Calculated properties

- NaNbO2F2 (P21/c), electrons: HSE06 + spin-orbit coupling Seebeck coefficient at 300 K and a carrier concentration of 1e+18 cm⁻³ -737 μV/K, Seebeck coefficient at 300 K and a carrier concentration of 1e+19 cm⁻³ -538 μV/K, Seebeck coefficient at 300 K and a carrier concentration of 1e+20 cm⁻³ -340 μV/K, Seebeck coefficient at 300 K and a carrier concentration of 1e+21 cm⁻³ -140 μV/K
- bismuth magnesium oxide Bi4MgO8 (No. 2), electron transport: HSE06 + spin-orbit coupling Seebeck coefficient at 300 K and a carrier concentration of 1e+18 cm⁻³ -536 μV/K, Seebeck coefficient at 300 K and a carrier concentration of 1e+19 cm⁻³ -338 μV/K, Seebeck coefficient at 300 K and a carrier concentration of 1e+20 cm⁻³ -148 μV/K, Seebeck coefficient at 300 K and a carrier concentration of 1e+21 cm⁻³ -38 μV/K
- ε-hafnium dihydride, electron transport: r2SCAN + spin-orbit coupling (remark: The undoped crystal's own electrons and holes change the coefficient by 10 μV/K or more up to 10²¹ per cm³ at 300 K, up to 10²¹ at 600 K and up to 10²¹ at 900 K, and the second set's often at heavier doping and lower temperature too. Those values hang on the overlap, and on giving electrons and holes the same relaxation time. r2SCAN can close a real gap. HSE06 gives these bands no gap) Seebeck coefficient at 300 K and a carrier concentration of 1e+18 cm⁻³ -5 μV/K, Seebeck coefficient at 300 K and a carrier concentration of 1e+19 cm⁻³ -5 μV/K, Seebeck coefficient at 300 K and a carrier concentration of 1e+20 cm⁻³ -5 μV/K, Seebeck coefficient at 300 K and a carrier concentration of 1e+21 cm⁻³ -6 μV/K
- MgSb2Se4 (C2/m), electrons: HSE06 + spin-orbit coupling Seebeck coefficient at 300 K and a carrier concentration of 1e+18 cm⁻³ -348 μV/K, Seebeck coefficient at 300 K and a carrier concentration of 1e+19 cm⁻³ -166 μV/K, Seebeck coefficient at 300 K and a carrier concentration of 1e+20 cm⁻³ -57 μV/K
- BiGaO3 (Pcca), electrons: r2SCAN + spin-orbit coupling Seebeck coefficient at 300 K and a carrier concentration of 1e+18 cm⁻³ -371 μV/K, Seebeck coefficient at 300 K and a carrier concentration of 1e+19 cm⁻³ -184 μV/K, Seebeck coefficient at 300 K and a carrier concentration of 1e+20 cm⁻³ -55 μV/K
- CuBaTeF (No. 129), holes in the valence band: HSE06 + spin-orbit coupling Seebeck coefficient at 300 K and a carrier concentration of 1e+18 cm⁻³ 484 μV/K, Seebeck coefficient at 300 K and a carrier concentration of 1e+19 cm⁻³ 286 μV/K, Seebeck coefficient at 300 K and a carrier concentration of 1e+20 cm⁻³ 102 μV/K, Seebeck coefficient at 300 K and a carrier concentration of 1e+21 cm⁻³ 38 μV/K
- barium platinum oxide BaPtO2 (No. 63), electron transport: r2SCAN + spin-orbit coupling (remark: The undoped crystal's own electrons and holes change the coefficient by 10 μV/K or more up to 10¹⁸ per cm³ at 900 K, and the second set's often at heavier doping and lower temperature too. Those values hang on the gap, and on giving electrons and holes the same relaxation time. r2SCAN usually makes a gap too narrow. HSE06 gives these bands a gap of 1.85 eV) Seebeck coefficient at 300 K and a carrier concentration of 1e+18 cm⁻³ -441 μV/K, Seebeck coefficient at 300 K and a carrier concentration of 1e+19 cm⁻³ -247 μV/K, Seebeck coefficient at 300 K and a carrier concentration of 1e+20 cm⁻³ -87 μV/K, Seebeck coefficient at 300 K and a carrier concentration of 1e+21 cm⁻³ -53 μV/K
- GaZn2PN4 (No. 82), electron transport: HSE06 + spin-orbit coupling Seebeck coefficient at 300 K and a carrier concentration of 1e+18 cm⁻³ -345 μV/K, Seebeck coefficient at 300 K and a carrier concentration of 1e+19 cm⁻³ -161 μV/K, Seebeck coefficient at 300 K and a carrier concentration of 1e+20 cm⁻³ -45 μV/K
- InAlF4 (C2/c), holes: r2SCAN + spin-orbit coupling Seebeck coefficient at 300 K and a carrier concentration of 1e+18 cm⁻³ 596 μV/K, Seebeck coefficient at 300 K and a carrier concentration of 1e+19 cm⁻³ 398 μV/K, Seebeck coefficient at 300 K and a carrier concentration of 1e+20 cm⁻³ 201 μV/K, Seebeck coefficient at 300 K and a carrier concentration of 1e+21 cm⁻³ 41 μV/K
- norsethite barium magnesium carbonate (No. 166), holes in the valence band: HSE06 + spin-orbit coupling Seebeck coefficient at 300 K and a carrier concentration of 1e+18 cm⁻³ 600 μV/K, Seebeck coefficient at 300 K and a carrier concentration of 1e+19 cm⁻³ 402 μV/K, Seebeck coefficient at 300 K and a carrier concentration of 1e+20 cm⁻³ 212 μV/K, Seebeck coefficient at 300 K and a carrier concentration of 1e+21 cm⁻³ 63 μV/K
- Ge3Se2S (No. 12), electron transport: r2SCAN + spin-orbit coupling (remark: The undoped crystal's own electrons and holes change the coefficient by 10 μV/K or more up to 10¹⁹ per cm³ at 300 K, up to 10¹⁹ at 600 K and up to 10²⁰ at 900 K, and the second set's often at heavier doping and lower temperature too. Those values, of which some even have their sign reversed, hang on the overlap, and on giving electrons and holes the same relaxation time. r2SCAN can close a real gap. HSE06 gives these bands a gap of 0.15 eV) Seebeck coefficient at 300 K and a carrier concentration of 1e+18 cm⁻³ -13 μV/K, Seebeck coefficient at 300 K and a carrier concentration of 1e+19 cm⁻³ -182 μV/K, Seebeck coefficient at 300 K and a carrier concentration of 1e+20 cm⁻³ -100 μV/K, Seebeck coefficient at 300 K and a carrier concentration of 1e+21 cm⁻³ -42 μV/K
- Zn2TeS (No. 8), electron transport: r2SCAN + spin-orbit coupling Seebeck coefficient at 300 K and a carrier concentration of 1e+18 cm⁻³ -259 μV/K, Seebeck coefficient at 300 K and a carrier concentration of 1e+19 cm⁻³ -98 μV/K, Seebeck coefficient at 300 K and a carrier concentration of 1e+20 cm⁻³ -28 μV/K
- copper titanium sulfide Cu2TiS3 (No. 12), electron transport: HSE06 + spin-orbit coupling Seebeck coefficient at 300 K and a carrier concentration of 1e+18 cm⁻³ -565 μV/K, Seebeck coefficient at 300 K and a carrier concentration of 1e+19 cm⁻³ -367 μV/K, Seebeck coefficient at 300 K and a carrier concentration of 1e+20 cm⁻³ -179 μV/K, Seebeck coefficient at 300 K and a carrier concentration of 1e+21 cm⁻³ -35 μV/K
- zinc palladium fluoride ZnPdF6 (No. 148), electron transport: r2SCAN + spin-orbit coupling Seebeck coefficient at 300 K and a carrier concentration of 1e+18 cm⁻³ -763 μV/K, Seebeck coefficient at 300 K and a carrier concentration of 1e+19 cm⁻³ -565 μV/K, Seebeck coefficient at 300 K and a carrier concentration of 1e+20 cm⁻³ -367 μV/K, Seebeck coefficient at 300 K and a carrier concentration of 1e+21 cm⁻³ -175 μV/K
- C2H8NNaO6P2 (No. 2), electron transport: HSE06 + spin-orbit coupling Seebeck coefficient at 300 K and a carrier concentration of 1e+18 cm⁻³ -465 μV/K, Seebeck coefficient at 300 K and a carrier concentration of 1e+19 cm⁻³ -270 μV/K, Seebeck coefficient at 300 K and a carrier concentration of 1e+20 cm⁻³ -102 μV/K, Seebeck coefficient at 300 K and a carrier concentration of 1e+21 cm⁻³ -21 μV/K
- lanthanum aluminum sulfide La3AlS6 (No. 36), holes in the valence band: r2SCAN + spin-orbit coupling Seebeck coefficient at 300 K and a carrier concentration of 1e+18 cm⁻³ 576 μV/K, Seebeck coefficient at 300 K and a carrier concentration of 1e+19 cm⁻³ 379 μV/K, Seebeck coefficient at 300 K and a carrier concentration of 1e+20 cm⁻³ 191 μV/K, Seebeck coefficient at 300 K and a carrier concentration of 1e+21 cm⁻³ 40 μV/K
- 3R-RhCuO2, electron transport: HSE06 + spin-orbit coupling Seebeck coefficient at 300 K and a carrier concentration of 1e+18 cm⁻³ -586 μV/K, Seebeck coefficient at 300 K and a carrier concentration of 1e+19 cm⁻³ -389 μV/K, Seebeck coefficient at 300 K and a carrier concentration of 1e+20 cm⁻³ -200 μV/K, Seebeck coefficient at 300 K and a carrier concentration of 1e+21 cm⁻³ -62 μV/K
- copper indium gallium oxide Cu2InGaO4 (No. 164), electron transport: r2SCAN + spin-orbit coupling (remark: The undoped crystal's own electrons and holes change the coefficient by 10 μV/K or more up to 10¹⁹ per cm³ at 900 K, and the second set's often at heavier doping and lower temperature too. Those values hang on the gap, and on giving electrons and holes the same relaxation time. r2SCAN usually makes a gap too narrow. HSE06 gives these bands a gap of 1.86 eV) Seebeck coefficient at 300 K and a carrier concentration of 1e+18 cm⁻³ -401 μV/K, Seebeck coefficient at 300 K and a carrier concentration of 1e+19 cm⁻³ -210 μV/K, Seebeck coefficient at 300 K and a carrier concentration of 1e+20 cm⁻³ -67 μV/K
- Y2ScIn3Se6 (C2/m), holes: r2SCAN + spin-orbit coupling (remark: The undoped crystal's own electrons and holes change the coefficient by 10 μV/K or more up to 10¹⁸ per cm³ at 900 K, and the second set's often at heavier doping and lower temperature too. Those values hang on the gap, and on giving electrons and holes the same relaxation time. r2SCAN usually makes a gap too narrow. HSE06 gives these bands a gap of 0.95 eV) Seebeck coefficient at 300 K and a carrier concentration of 1e+18 cm⁻³ 318 μV/K, Seebeck coefficient at 300 K and a carrier concentration of 1e+19 cm⁻³ 140 μV/K, Seebeck coefficient at 300 K and a carrier concentration of 1e+20 cm⁻³ 39 μV/K
- Ca4SbAsO (No. 107), holes in the valence band: HSE06 + spin-orbit coupling Seebeck coefficient at 300 K and a carrier concentration of 1e+18 cm⁻³ 395 μV/K, Seebeck coefficient at 300 K and a carrier concentration of 1e+19 cm⁻³ 211 μV/K, Seebeck coefficient at 300 K and a carrier concentration of 1e+20 cm⁻³ 94 μV/K, Seebeck coefficient at 300 K and a carrier concentration of 1e+21 cm⁻³ 31 μV/K
- As2Se2S (No. 12), holes in the valence band: HSE06 + spin-orbit coupling Seebeck coefficient at 300 K and a carrier concentration of 1e+18 cm⁻³ 521 μV/K, Seebeck coefficient at 300 K and a carrier concentration of 1e+19 cm⁻³ 326 μV/K, Seebeck coefficient at 300 K and a carrier concentration of 1e+20 cm⁻³ 161 μV/K, Seebeck coefficient at 300 K and a carrier concentration of 1e+21 cm⁻³ 55 μV/K
- strontium titanium nitride SrTiN2 (No. 129), holes in the valence band: r2SCAN + spin-orbit coupling (remark: The undoped crystal's own electrons and holes change the coefficient by 10 μV/K or more up to 10¹⁸ per cm³ at 900 K, and the second set's often at heavier doping and lower temperature too. Those values hang on the gap, and on giving electrons and holes the same relaxation time. r2SCAN usually makes a gap too narrow. HSE06 gives these bands a gap of 1.94 eV) Seebeck coefficient at 300 K and a carrier concentration of 1e+18 cm⁻³ 590 μV/K, Seebeck coefficient at 300 K and a carrier concentration of 1e+19 cm⁻³ 395 μV/K, Seebeck coefficient at 300 K and a carrier concentration of 1e+20 cm⁻³ 223 μV/K, Seebeck coefficient at 300 K and a carrier concentration of 1e+21 cm⁻³ 88 μV/K
- ScGaS3 (Pnma), electrons: HSE06 + spin-orbit coupling Seebeck coefficient at 300 K and a carrier concentration of 1e+18 cm⁻³ -629 μV/K, Seebeck coefficient at 300 K and a carrier concentration of 1e+19 cm⁻³ -431 μV/K, Seebeck coefficient at 300 K and a carrier concentration of 1e+20 cm⁻³ -240 μV/K, Seebeck coefficient at 300 K and a carrier concentration of 1e+21 cm⁻³ -91 μV/K
- tetragonal Zn2BaAs2, electron transport: r2SCAN + spin-orbit coupling (remark: The undoped crystal's own electrons and holes change the coefficient by 10 μV/K or more up to 10¹⁹ per cm³ at 300 K, up to 10¹⁹ at 600 K and up to 10²⁰ at 900 K, and the second set's often at heavier doping and lower temperature too. Those values hang on the overlap, and on giving electrons and holes the same relaxation time. r2SCAN can close a real gap. HSE06 gives these bands a gap of 0.27 eV) Seebeck coefficient at 300 K and a carrier concentration of 1e+18 cm⁻³ -28 μV/K, Seebeck coefficient at 300 K and a carrier concentration of 1e+19 cm⁻³ -100 μV/K, Seebeck coefficient at 300 K and a carrier concentration of 1e+20 cm⁻³ -47 μV/K